Simulation summary

At the r2SCAN+U level, rubidium iron oxide (Rb2Fe2O5) (C2/m, monoclinic) shows a net magnetisation per formula unit of 0.00 Bohr magnetons.